TiPdCuGa (F-43m) by HSE12s → lowest ω$_{opt}$(Γ) (< 0 if imaginary) 124.2 cm-1
Cu$_{3}$GaS$_{4}$ (I$\bar{4}$2m, tetragonal) by PBEsol → lowest ω$_{opt}$(Γ) (< 0 if imaginary) 94.67 cm-1, basal-plane ρ$_{e}$-ph at room temperature 25.52 μΩ-cm, phonon-induced electrical resistivity in the c direction at room temperature 25.30 μΩ-cm, electron-phonon coupling parameter 0.355, electronic MFP λ$_{e}$ (T = 300 K) 6.607 nm
sulfur (P3$_{2}$21, trigonal), under uniaxial strain of +1.5% in the [0001] direction by PET-OMat-S+D3(BJ) (machine-learned potential) → lowest ω$_{opt}$(Γ) (< 0 if imaginary) 37.89 cm-1
hexagonal-diamond germanium, (11$\bar{2}$0) in-plane biaxial strain of +1.2% by PBEsol → lowest ω$_{opt}$(Γ) (< 0 if imaginary) 52.59 cm-1
Pb7Se3Te4 (R-3m), R-3m order with 43% unlike pairs by MACE-MPA-0 (machine-learned potential) → lowest ω$_{opt}$(Γ) (< 0 if imaginary) 20.89 cm-1
Ag$_{2}$CdGeS$_{4}$ (I$\bar{4}$2m, tetragonal), with the lattice vectors of Ag$_{2}$CdSnS$_{4}$ by r2SCAN → lowest ω$_{opt}$(Γ) (< 0 if imaginary) 40.41 cm-1
ordered Ga$_{0.25}$Sc$_{0.25}$In$_{0.5}$N (Cm, monoclinic) by MACE-MPA-0 (machine-learned potential) → lowest ω$_{opt}$(Γ) (< 0 if imaginary) 80.01 cm-1
IrPSe (P2$_{1}$3, cubic) by HSE06 → lowest ω$_{opt}$(Γ) (< 0 if imaginary) 132.7 cm-1
KCa$_{2}$InBr$_{6}$ (R3, rhombohedral) by r2SCAN → lowest ω$_{opt}$(Γ) (< 0 if imaginary) 34.65 cm-1, orientationally averaged electronic relative permittivity ε$_{r}$,∞ 3.183, n$_{avg}$ (long-wavelength limit, mean over directions) 1.784, extraordinary minus ordinary refractive index -0.028
HfNi$_{2}$Si$_{2}$ (I4/mmm, tetragonal), with the lattice vectors of TiNi$_{2}$Si$_{2}$ by N12 → lowest ω$_{opt}$(Γ) (< 0 if imaginary) 165.8 cm-1
Cd2Hg2ZnS5 (R3m), +0.75% biaxial strain in the (0001) plane by HSE06 → lowest ω$_{opt}$(Γ) (< 0 if imaginary) 24.19 cm-1
TiTaVRh (F$\bar{4}$3m, cubic) by PBEsol → lowest ω$_{opt}$(Γ) (< 0 if imaginary) 179.6 cm-1, electron-phonon coupling parameter 0.347, electronic MFP λ$_{e}$ (T = 300 K) 6.817 nm
molybdenum trioxide-II by r²SCAN+rVV10 → lowest ω$_{opt}$(Γ) (< 0 if imaginary) 99.24 cm-1
ordered Ge$_{0.625}$Si$_{0.375}$ (P$\bar{4}$3m, cubic) by PET-OMat-S (machine-learned potential) → lowest ω$_{opt}$(Γ) (< 0 if imaginary) 89.32 cm-1
BaAg$_{2}$GaSn (Imm2, orthorhombic) by PBEsol → lowest ω$_{opt}$(Γ) (< 0 if imaginary) 41.62 cm-1, electron-phonon coupling parameter 0.832, electronic MFP λ$_{e}$ (T = 300 K) 4.998 nm
MnCoPtNi (Pmmm, orthorhombic), biaxially strained by +1.5% in the (001) plane, cell otherwise fixed by MACE-MPA-0 (machine-learned potential) → lowest ω$_{opt}$(Γ) (< 0 if imaginary) 136.3 cm-1
Pb$_{2}$SnCl$_{6}$ (R$\bar{3}$m, rhombohedral) by LDA → lowest ω$_{opt}$(Γ) (< 0 if imaginary) 21.57 cm-1
CoPd2Si6 (P-3m1) by PBEsol → lowest ω$_{opt}$(Γ) (< 0 if imaginary) 43.12 cm-1, basal-plane ρ$_{e}$-ph at room temperature 18.46 μΩ-cm, phonon-induced electrical resistivity in the c direction at room temperature 27.59 μΩ-cm, electron-phonon coupling parameter 0.402, electronic MFP λ$_{e}$ (T = 300 K) 9.723 nm
BaSrCa2Ge2 (Pmn21) by r2SCAN → lowest ω$_{opt}$(Γ) (< 0 if imaginary) 57.64 cm-1
Pd$_{5}$Zn$_{4}$Al (P4/mmm, tetragonal) by PBEsol → lowest ω$_{opt}$(Γ) (< 0 if imaginary) 63.04 cm-1
BaPtBiO6 (P312), +1% uniaxial strain along [11-20] by MACE-MPA-0 (machine-learned potential) → lowest ω$_{opt}$(Γ) (< 0 if imaginary) 73.79 cm-1
ordered NaGaS$_{1.5}$Se$_{0.5}$ (C2, monoclinic) by r2SCAN → lowest ω$_{opt}$(Γ) (< 0 if imaginary) 77.42 cm-1
MgLi2SnSe3Te (Cm) by PET-OMat-S (machine-learned potential) → lowest ω$_{opt}$(Γ) (< 0 if imaginary) 56.66 cm-1
RbAlIn$_{2}$I$_{6}$ (R3, rhombohedral) by HSE06 → lowest ω$_{opt}$(Γ) (< 0 if imaginary) 23.01 cm-1
Ca$_{2}$PtAuP$_{2}$ (P$\bar{6}$m2, hexagonal), (001) in-plane biaxial strain of +1.5% by r2SCAN → lowest ω$_{opt}$(Γ) (< 0 if imaginary) 51.16 cm-1
W$_{3}$Si$_{4}$ (I4/mmm, tetragonal), applied [110]–[001] shear of +2.25% by PET-OMat-S (machine-learned potential) → lowest ω$_{opt}$(Γ) (< 0 if imaginary) 116.0 cm-1
CuAgIn$_{4}$ (P4/mmm, tetragonal), with the lattice vectors of AuAgIn$_{4}$ by r2SCAN → lowest ω$_{opt}$(Γ) (< 0 if imaginary) 57.14 cm-1
RbZnAs (P$\bar{6}$m2, hexagonal) by PBEsol → lowest ω$_{opt}$(Γ) (< 0 if imaginary) 70.65 cm-1
Y$_{4}$SiO$_{8}$ (C2/m, monoclinic) by SevenNet-l3i5 (machine-learned potential) → lowest ω$_{opt}$(Γ) (< 0 if imaginary) -414.3 cm-1
dinickel boride (P6$_{3}$/mmc, hexagonal) by HSE06 → lowest ω$_{opt}$(Γ) (< 0 if imaginary) 71.09 cm-1
Ga$_{5}$N$_{2}$PAs$_{2}$ (R3m, rhombohedral) by MACE-MPA-0 (machine-learned potential) → lowest ω$_{opt}$(Γ) (< 0 if imaginary) 47.90 cm-1
HfZrRh4 (F-43m) by r2SCAN → lowest ω$_{opt}$(Γ) (< 0 if imaginary) -96.80 cm-1